First-principles data

Calculations on tetragonal Ca2TiSbO6 (space group P4/mmm) with SevenNet-0 (machine-learned potential) yield a unit-cell volume of 130.1 Å³ and a number of formula units Z of 1.

Calculations on monoclinic Si4C3Ge (space group Cm) with PBE yield a volume of the conventional unit cell (Z = 2) of 206.7 Å³.